Calculated properties

When AgTa7S14 [P63/m, #176] is calculated with DFT-r2SCAN, the shear modulus is 26 GPa and the Young's modulus is 66 GPa.
We ran DFT-r2SCAN on Ca2NiAuN [P4/mmm, #123] and found that its shear modulus is 43.9 GPa, its Young's modulus is 112 GPa, its transverse contraction ratio is 0.28, its volumetric mass density is 6.50 g/cc, its bulk modulus under hydrostatic loading is 81.0 GPa and its universal elastic anisotropy index is 0.85.